DFT results

Calculations on V11ReSi4 in I-42m with DFT (r2SCAN) yield a volume of the unit cell (32 atoms) of 410.2 Å³.

With PET-OMAD-S+D3(BJ) (machine-learned potential), we obtain for In2Ga4NP4As in P1 a volume of the unit cell of 237.6 Å³ and a number of formula units Z of 1.